F6InK2Na (space group I4/m)
functional: HSE06
E_f: -2.85 eV/atom

Co3S4Zn (space group P-4m2)
functional: Boltzmann equation in r²SCAN
Wigner coherence term as a fraction of the total lattice thermal conductivity at 300 K (r2SCAN, Boltzmann transport): 0.39 %
average phonon broadening relative to mode frequency at 300 K from the BTE with the r2SCAN functional: 1.10 %

AgAl2Mg3Y3 (space group P-62m)
functional: r²SCAN
CIELAB lightness L*: 84
CIELAB a*: -6
CIELAB yellow-blue coordinate b*: 9
chroma C*: 10

HoHg(110)/GaF3(01-12) interface
functional: r²SCAN+rVV10
remark: this method failed a lab check: work of separation
ideal work of separation: 2.36 J/m2

α-yttrium disilicate (space group P-1), electron transport
functional: HSE06 + spin-orbit coupling
thermopower S with 1e+18 carriers/cm³ at 600 K: -515 μV K⁻¹
thermopower S with 1e+19 carriers/cm³ at 600 K: -319 μV K⁻¹
thermopower S with 1e+20 carriers/cm³ at 600 K: -139 μV K⁻¹

Cl12HgMn5 (space group C2/m)
functional: r²SCAN+U+rVV10
E above hull: 9 meV/atom
density: 3.57 g cm⁻³
ΔEf with SOC: -1.479 eV/atom

C2H8Li2N10O3 (space group P-1)
functional: HSE06
theoretical minimum direct energy gap: 5.25 eV
theoretical electronic band gap Eg with SOC included: 5.20 eV

AuSi (space group P63/mmc)
functional: PBEsol
B0: 124 GPa

InO12Sc7 (space group Pm)
functional: r²SCAN+D3(BJ)-ATM
average electronic part of the relative permittivity: 5.082
direction-averaged n(0): 2.254

NaBiTi2O6 (space group C2/c)
functional: MACE-MPA-0 (machine-learned potential)
remark: without LO-TO splitting
maximum zone-center phonon frequency (no LO-TO splitting): 821 cm-1

AcCuSSe (space group P21/c)
functional: r²SCAN
E above hull: 0.0 meV/atom
E_coh: 4.86 eV/atom
density: 7.12 g cm⁻³
ΔEf with SOC: -1.634 eV/atom

CuLaMgPd (space group R3m)
functional: r²SCAN
mean atoms-in-molecules (AIM) basin volume for La: 24.0 Å^3
mean atoms-in-molecules (AIM) basin volume for Mg: 7.6 Å^3
mean atoms-in-molecules (AIM) basin volume for Pd: 30.2 Å^3
mean atoms-in-molecules (AIM) basin volume for Cu: 24.3 Å^3

Ca8Fe3N8 (space group C2/m)
functional: r²SCAN
C11: 120 GPa
C12: 46.3 GPa
C13: 50.4 GPa
C22: 184 GPa
C23: 52.0 GPa
C33: 159 GPa

Hf2PdSb3 (space group P-4m2), dilute Si solute
functional: r²SCAN
remark: it replaces Pd; with a chemical potential of -1.09 eV for the replaced atom
heat of solution with respect to the pure elemental solute: -1.24 eV

EuFMnSb (space group P4/nmm)
functional: r²SCAN
phonon free energy at 50 K: 27 meV/atom
phonon free energy at 100 K: 22 meV/atom
phonon free energy at 200 K: -1 meV/atom
phonon free energy at 298 K: -34 meV/atom
phonon free energy at 600 K: -181 meV/atom
phonon free energy at 1000 K: -434 meV/atom

YC2/CdSe(10-10) interface
functional: r²SCAN
energy per unit interface area: 0.16 J/m2